First-principles data

crystal	symmetry	functional	G0W0 quasiparticle lifetime of electrons 2 eV above the Fermi level [fs]	electron λ_inel (2 eV, G₀W₀) [nm]	electron λ_inel (5 eV, G₀W₀) [nm]	inelastic lifetime τ of 2 eV holes in the G0W0 approximation [fs]	hot-hole inelastic mean free path λh at 2 eV from one-shot GW [nm]
Sc3HfN4	P63/mmc, no. 194	G0W0 from r2SCAN	7.2	2.7	0.7	15.6	4.8